Calculated properties

Formula  Symmetry  Functional  Remark  Net moment per formula unit [μB]
CoRu3Ti3W  No. 99  DFT (r2SCAN)  another spin order may be lower  2.10
HfN4Y3  No. 12  DFT (r2SCAN)  -  0.00